First-principles data

r2SCAN predicts that Pt2ZrMgSb2 (No. 122) has a static relative permittivity of 23.
r2SCAN gives cubic barium zirconate (No. 221) a Frohlich constant for electrons of 2.26, a stabilisation energy of the electron polaron of 162 meV, an e⁻ polaron eff. mass of 0.94 m_e, a Fröhlich electron-phonon coupling parameter for holes of 3.92, a hole polaron binding energy of 287 meV and a polaron-renormalized hole effective mass of 5.2 m_e.
r2SCAN predicts that AlPtPdBa (No. 160) has an energy width ΔE of the hyperbolic window of 0.00 eV and a mean imaginary part of the interband dielectric function from 800 to 2500 nm of 32.
r2SCAN+rVV10 with HSE06 band edges predicts that Ia-3 Dy2O3(110) on P-43m Cu3VS4(110) (remark: 4f levels left out) has a hole barrier from Dy2O3 into Cu3VS4 of -1.94 eV and an electron barrier from Cu3VS4 into Dy2O3 of 1.55 eV.
r2SCAN gives Zn3AgSr4 (No. 25) a colour parameter L* of 85, a colour parameter a* of -3, a colour coordinate b* of 9 and a C*ab of 10.
PET-OMat-S (machine-learned potential) predicts that AlPd2Sc4 (No. 166) has a bulk modulus B0 of 80 GPa.
NEVPT2 predicts that Nb2Mg3O8 (No. 12) has a Ni²⁺ ³T_2 absorption band energy of 1.013 eV, a d–d excitation energy to the ³T_1(F) state of nickel(II) of 1.73 eV and a Ni(II) ³T1(P) d–d band energy of 3.33 eV.
r2SCAN predicts that YTaO4 (yttrium tantalate) (No. 14) has an elastic stiffness constant C11 of 259 GPa, an elastic stiffness constant C12 of 156 GPa, an elastic stiffness constant C13 of 133 GPa, an elastic stiffness constant C22 of 268 GPa, an elastic stiffness constant C23 of 152 GPa and an elastic stiffness constant C33 of 362 GPa.
mTASK gives RhLuH6 (No. 166) a direction-averaged hole mass mh (harmonic mean) of 0.308 m_e.
PBEsol gives V3Ga (vanadium-gallium) (No. 223) (on the lattice of Nb3Ga) a DOS within ~0.2 eV of EF of 1.607 states/eV per atom, a spin polarization near the Fermi level of -35.74 % and a largest atomic spin magnetic moment of 0.513 μ_B.
HSE06 gives SnTlCsS3 (No. 2) a calculated energy band gap of 2.7 eV.
r2SCAN predicts that In3ZrY2 (No. 123) has a critical temperature for antiferromagnetic order of 158 K, a mean-field estimate of the ordering temperature of 297 K, a Curie–Weiss temperature of 283 K, a magnon band width of 767 meV and a fastest spin-wave speed of 20 km s⁻¹.
r2SCAN predicts that Ga2CaSr (No. 38) has an elastic stiffness constant C44 of 25.0 GPa, an elastic stiffness constant C55 of 20.3 GPa and an elastic stiffness constant C66 of 30.8 GPa.
r2SCAN+rVV10 with HSE06 band edges predicts that lead telluride (100) with a hexagonal carbon(0001) overlayer (remark: this method failed a lab check: a barrier's change between two metals on one substrate) has a Schottky barrier Φp of 0.234 eV.
r2SCAN predicts that Ru3Mn8Ta (No. 156) has a Ta 5d partial density of states at the Fermi level per eV per Ta atom of 0.69, a Mn 3d partial density of states at the Fermi level per eV per Mn atom of 0.56 and a Ru 4d partial density of states at the Fermi level per eV per Ru atom of 0.78.
r2SCAN predicts that AlCoLa3S7 (No. 173) has an rms atomic displacement of lanthanum per Cartesian direction at 0 K of 0.038 Å, an rms atomic displacement of cobalt per Cartesian direction at 0 K of 0.051 Å, an rms atomic displacement of aluminum per Cartesian direction at 0 K of 0.051 Å and an rms atomic displacement of sulfur per Cartesian direction at 0 K of 0.053 Å.